With optB86b-vdW, we obtain for Au4V (space group C2/m) a magnetic moment of 0.00 μB per formula unit.
With DFT (r2SCAN), we obtain for La2Ti2Ge2O11 (space group C2/m) a magnetic moment of 0.00 μB per formula unit.